MgCdZn2Te4 [I-42m, #121], vacant tellurium site, optimal growth conditions for forming the defect
functional: r2SCAN+rVV10 with HSE06 band edges
formation energy for EF in the middle of the band gap: 2.04 eV